formula & symmetry & method & remark & result \\
\hline
tetragonal ZrZnCu2Te4 & P-42m & r²SCAN & - & unit cell volume 226.6 Å³; number of atoms in the cell 8 \\
tetragonal Zn2SiS4 & I-4 & r²SCAN & - & unit cell volume 280.6 Å³; number of formula units Z 2 \\
beta-CdH2O2 & - & r2SCAN+rVV10 & - & unit cell volume (5 atoms) 48.57 Å³ \\
monoclinic Ti2Sn2Au3AgTe8 & C2 & GGA-PBEsol & - & unit cell volume (32 atoms) 1030 Å³ \\
GeSiO3 & P2/c & GGA-PBEsol & - & unit cell volume 848.1 Å³; number of formula units Z 12 \\
hexagonal CuSn6Te2 & P-62m & HSE & - & unit cell volume 244.7 Å³; number of atoms in the cell 9; volume per atom 27.19 Å³ \\
hexagonal Pd5Pt & P-6m2 & rVV10 & - & unit cell volume 95.37 Å³; number of formula units Z 1 \\
orthorhombic NiBaP & Pnma & r²SCAN & - & unit cell volume (Z = 4) 274.9 Å³ \\
Fe5Pt2Ni5 & C2/m & MACE-MPA-0 (machine-learned potential) & - & unit cell volume 295.4 Å³; number of atoms in the cell 24; volume per atom 12.31 Å³ \\
bridgmanite (magnesium metasilicate) & Pnma & rigid-ion Morse (force field) & - & unit cell volume 173.7 Å³; number of formula units Z 4 \\
trigonal NaSb4Te7 & P-3m1 & r2SCAN+rVV10 & - & unit cell volume (12 atoms) 385.3 Å³; volume per atom 32.11 Å³ \\
trigonal InPCl6 & P312 & vdW-DF-cx & - & unit cell volume 202.1 Å³; number of formula units Z 1; volume per atom 25.26 Å³ \\
tetragonal RuFeHfSc & P4mm & r²SCAN & - & unit cell volume 65.72 Å³; number of atoms in the cell 4 \\
tetragonal Cd2Rh & P4/mmm & r²SCAN & - & unit cell volume (Z = 1) 62.10 Å³ \\
Li3YI6 & C2 & r²SCAN & - & unit cell volume (20 atoms) 687.8 Å³ \\
Cs2TiI2Br4 & I4/mmm & DFT-LDA & - & unit cell volume (Z = 2) 591.7 Å³; volume per atom 32.87 Å³ \\
cubic Cr3V & Fm-3m & OFR2 & - & unit cell volume (16 atoms) 185.4 Å³ \\
TlPbCl3 & Pnma & PET-MAD-S 1.6 (machine-learned potential) & - & unit cell volume 595.9 Å³; number of atoms in the cell 20 \\
monoclinic Na3HF2 & C2/m & PET-MAD-S 1.6 (machine-learned potential) & - & unit cell volume (24 atoms) 299.3 Å³; volume per atom 12.47 Å³ \\
rhombohedral Al5P3As2 & R3m & GFN1-xTB (tight binding) & - & unit cell volume (hexagonal axes) 644.6 Å³; number of formula units Z 3 \\
hexagonal CuAu3 & P6_3/mmc & HSE & - & unit cell volume 130.5 Å³; number of formula units Z 2; volume per atom 16.31 Å³ \\
orthorhombic trinickel aluminide & Pmmn & PET-OMat-S (machine-learned potential) & - & unit cell volume (Z = 2) 90.29 Å³ \\
orthorhombic Al4As3Sb & Amm2 & GGA-PBEsol & doubtful & unit cell volume 391.3 Å³; number of formula units Z 2 \\
RuNiSi4 & P4/mmm & MACE-MPA-0 (machine-learned potential) & doubtful: it relaxed to a cell whose proportions differ from the given one's by over 8% & unit cell volume 86.14 Å³; number of atoms in the cell 6 \\